First-principles data

Na2Pt2O3 (P41212) / r2SCAN meta-GGA / density 8.13 g/cm³ / energy above competing phases 200 meV/atom / cohesive energy 4.09 eV/atom
Ti<sub>2</sub>Fe<sub>4</sub>SnC (P4/mmm, #123), under biaxial strain of -2.4% in the (100) plane / DFT (PBE) / density of states at the Fermi level 0.122 states/eV per atom
Sr<sub>2</sub>CaTeO<sub>6</sub> (Fm-3m, #225) / r2SCAN meta-GGA / density 5.19 g/cm³ / energy above competing phases 45 meV/atom / cohesive energy 5.07 eV/atom
double perovskite Cs<sub>2</sub>NaLaCl<sub>6</sub> / r2SCAN+rVV10 / centre of the filled Cs p states -5.94 eV
2H-SnS2 (P-3m1), sheet, 1 layer / PBE+D3 / cleavage energy 0.33 J/m2
tetragonal PbTiO<sub>3</sub> (P4mm, #99), P = 10 GPa / DFT (PBE) / computed smallest direct gap 1.774 eV
Gd<sub>3</sub>Pd (Pnma, #62) / r2SCAN meta-GGA / density 8.28 g/cm³ / energy above competing phases 16 meV/atom / cohesive energy 4.47 eV/atom / states at Fermi level 0.70 per eV per atom
Na2AgRe3O12 (C2/c) / r2SCAN+rVV10 / density 6.25 g/cm³ / energy above competing phases 0 meV/atom / cohesive energy 5.34 eV/atom
Nb<sub>2</sub>VB<sub>6</sub> (R-3m, #166) / DFT-LDA / volume 8.5 Å³/atom
TlBiS2 (I41/amd) / r2SCAN+rVV10 / net moment 0.00 μB/atom
BaSi (Cmcm, #63) / PBE+D3(BJ) (remark: doubtful) / mean Fermi velocity 2.797 10⁵ m/s
CuInSnTe<sub>4</sub> (I-4, #82) / HSE06 hybrid DFT / computed least direct gap 0.70 eV
Cs<sub>2</sub>CaMgBi<sub>2</sub> (P-4m2, #115) / r2SCAN+rVV10 / volume 40.8 Å³/atom
half-Heusler MgCuSb (F-43m) / PET-OMAD-S (machine-learned potential) / bulk modulus 68 GPa
TiPd<sub>2</sub> (I4/mmm, #139) / DFT (PBE) / volume 15.6 Å³/atom
Sr<sub>19</sub>V<sub>12</sub>O<sub>49</sub> (P3, #143) / r2SCAN meta-GGA / energy of formation -3.08 eV/atom
SnGe<sub>2</sub>SeTe<sub>2</sub> (P3m1, #156) / r2SCAN meta-GGA / hole mass (harmonic mean over directions) 0.203 m_e
Tl<sub>3</sub>PO<sub>4</sub> (P6<sub>3</sub>, #173) / DFT (PBE) / density 6.51 g/cm³ / energy above competing phases -179 meV/atom / cohesive energy 4.28 eV/atom
TcPtB (R-3m) / r2SCAN meta-GGA / density 14.04 g/cm³ / energy above competing phases 46 meV/atom / cohesive energy 6.35 eV/atom / states at Fermi level 0.77 per eV per atom
GeZrO4 (Cmmm), (100) surface, 6.5 Å film / DFT (PBE) / computed band gap 1.65 eV
AgAu<sub>5</sub> (P4/mmm, #123) / PBEsol with the coupling to phonons / Sommerfeld coefficient γ 4.62 mJ/(mol K²)
SnSiGe<sub>2</sub> (R3m, #160), Bi-for-Sn substitution (Bi<sub>Sn</sub>), biaxially strained by +3% in the (0001) plane ({111} in cubic notation), substituted fraction 1/7 / DFT (PBE) / lattice constant a 4.298 Å / lattice constant c 20.36 Å / mean distance from the doped site to its 4 nearest neighbours 2.780 Å / change in volume per atom 0.217 %
AgCdInS<sub>3</sub> (R3m, #160) / r2SCAN meta-GGA / density 5.18 g/cm³ / energy above competing phases 61 meV/atom / cohesive energy 3.13 eV/atom
Cu<sub>2</sub>SiSe<sub>3</sub> (Cmc2<sub>1</sub>, #36) / HSE06 hybrid DFT / computed band gap 1.75 eV
gamma-TeO<sub>2</sub> / a calculation of effective masses (r2SCAN on HSE06's structure, without spin-orbit coupling) / mean hole mass in r2SCAN 2.85 mₑ / density-of-states mass of the electrons 2.02 mₑ / electron mass in the lightest direction 0.59 mₑ / electron mass in the heaviest direction 1.11 mₑ / electrons' distance to the next band at their edge 0.43 eV / density-of-states mass of the holes 3.42 mₑ
TiW<sub>7</sub> (Im-3m, #229) / DFT (PBEsol) (remark: doubtful) / density of states within about 0.2 eV of the Fermi level 0.399 states/eV per atom
ilmenite-type CdTiO<sub>3</sub>, (10-11) surface plane, 8.7 Å thick layer / DFT (PBEsol) / surface electron affinity 3.53 eV
MoCoB<sub>4</sub> (P-6m2, #187) / a learned potential, quasi-harmonic to first order, on a structure that the potential relaxed and DFT didn't / mean linear thermal expansion at 300 K by a learned potential 5.1 10⁻⁶/K / mean linear thermal expansion from 300 to 1000 K by a learned potential 7.0 10⁻⁶/K / mean Grüneisen parameter at 300 K by a learned potential 1.27 / thermal pressure coefficient at 300 K by a learned potential 3.99 MPa/K / thermal expansion along a at 300 K by a learned potential 5.4 10⁻⁶/K / thermal expansion along b at 300 K by a learned potential 5.4 10⁻⁶/K
Y<sub>3</sub>RuAl<sub>3</sub>Ge<sub>2</sub> (P-62m, #189) / DFT (PBE) / volume 20.0 Å³/atom
Sc<sub>3</sub>Mg<sub>2</sub>ZrSi<sub>4</sub> (Amm2, #38) / r2SCAN meta-GGA / density 3.48 g/cm³ / energy above competing phases 17 meV/atom / cohesive energy 4.70 eV/atom / states at Fermi level 0.29 per eV per atom
LiTiPd<sub>2</sub> (I4/mmm, #139) / r2SCAN meta-GGA / share of sunlight that a flat surface absorbs 41 % / plasmonic quality −ε1/ε2 at 350 nm 0.08 / reflectance at 350 nm 50 % / transmittance of daylight through a film 10 nm thick 25 % / contrast of the reflectance between polarisations at 350 nm 4 points / ratio of the second-greatest to the greatest of the three principal plasma energies 0.55
InAl<sub>2</sub>N<sub>3</sub> (I-4m2, #119), under biaxial strain of -1.5% in the (001) plane / DFT (PBEsol) / lowest optical phonon at the zone centre (negative if imaginary) 151.3 cm⁻¹ / mean lattice thermal conductivity at 300 K 97.16 W/(m K) / lattice thermal conductivity across the c axis at 300 K 119.5 W/(m K) / mean lattice thermal conductivity at 300 K with a single isotope of each element 97.82 W/(m K)